According to r²SCAN with HSE06's shift, non-crystalline IZO (Zn:In = 77:23) (remark: a learned potential made the glass) has a refractive index at 633 nm of 2.152.
According to r²SCAN, CoHf$_4$NiP$_2$ (Pm) has a states at the Fermi level per eV per atom of its element (Hf 5d) of 0.62, a states at the Fermi level per eV per atom of its element (Co 3d) of 0.63, a states at the Fermi level per eV per atom of its element (Ni 3d) of 0.38 and a states at the Fermi level per eV per atom of its element (P 3p) of 0.10.
At the r²SCAN+rVV10 shifted to the HSE06 gap level, Cl$_7$Cs$_3$Cu$_2$ (Ccce) shows a theoretical onset above band gap of 0.05 eV, an onset of direct absorption at 10 per μm of 2.85 eV, a direct absorption at 589 nm of 0.00 per μm and an efficiency of an ideal solar cell 0.5 μm thick by direct absorption of 9.7 %.
According to r²SCAN + SOC, holes in lanarkite-type O$_5$Pb$_2$Se has a Seebeck coefficient at 300 K (doping 1e+18 per cm³) of 637 μV/K, a Seebeck coefficient at 300 K (doping 1e+19 per cm³) of 439 μV/K, a Seebeck coefficient at 300 K (doping 1e+20 per cm³) of 244 μV/K and a Seebeck coefficient at 300 K (doping 1e+21 per cm³) of 86 μV/K.
At the r²SCAN level, B2 GaRh (Pm-3m) shows a shear modulus of 77.2 GPa, a Young's modulus of 206 GPa, a Poisson ratio of 0.34, a density of 10.6 g/cm³, a hydrostatic bulk modulus of 211 GPa and a universal anisotropy index of 0.01.
At the r²SCAN level, BaMg$_2$O$_8$P$_2$ (R-3) shows a mean Bader basin volume (Ba) of 24.4 Å³, a mean Bader basin volume (Mg) of 4.5 Å³, a mean Bader basin volume (P) of 2.8 Å³ and a mean Bader basin volume (O) of 14.8 Å³.
According to r²SCAN+rVV10, amorphous Hf33Al25La23Ti19 oxide (remark: a learned potential made the glass) has a mean Born charge (Al) of 2.92 e, a mean Born charge (Hf) of 4.87 e, a mean Born charge (La) of 4.20 e, a mean Born charge (O) of -2.34 e and a mean Born charge (Ti) of 4.38 e.
At the strained cells' stresses (r²SCAN+U) level, monoclinic zinc tungsten oxide shows a longitudinal modulus, as AMSET was given it of 239 GPa.
According to r²SCAN, TiCu4Sn (F-43m) has a theoretical band gap of 0.0 eV.
At the r²SCAN+U level, CoMnO$_8$P$_2$ (P1) shows an electron effective mass of 5.60 m_e.
According to r²SCAN, CuSbAsO6 (C2/c) has an electron density of states mass of 7.0 m_e, an effective density of conduction states at 300 K of 4.6e+20 per cm³, a distance to the next conduction band of its spin of 1.77 eV, a hole mass of 3.2 m_e, a hole density of states mass of 5.8 m_e and an effective density of valence states at 300 K of 3.5e+20 per cm³.
According to r²SCAN+rVV10, Cmcm SnSe(010) on Imma Zn2SnO4(001) [spinel (100)] has a work of separation of 1.09 J/m², a shortest distance across of 2.22 Å and an interface dipole of 0.20 eV.
According to r²SCAN+rVV10, the (100) surface of Cs3AuPb2Sn2 (Pmmn) (another cut) has a surface energy of 0.3 J/m2.
According to r²SCAN shifted to the HSE06 gap, Be$_2$F$_6$Sr (C2/c) has an onset of direct absorption at 1 per μm of 9.88 eV, a theoretical onset above band gap of 0.23 eV, an onset of direct absorption at 10 per μm of 10.97 eV, a direct absorption at 589 nm of 0.00 per μm and an efficiency of an ideal solar cell 0.5 μm thick by direct absorption of 0.0 %.
According to r²SCAN+rVV10, Cs$_2$Li$_2$Te$_4$U (C2/m) has a largest spin moment within a sphere of 2.23 μB.
At the r²SCAN+rVV10 level, C$_{11}$H$_{20}$PPd (P-1) shows a mean Bader basin volume (Pd) of 21.2 Å³, a mean Bader basin volume (C) of 10.2 Å³, a mean Bader basin volume (P) of 10.6 Å³ and a mean Bader basin volume (H) of 6.6 Å³.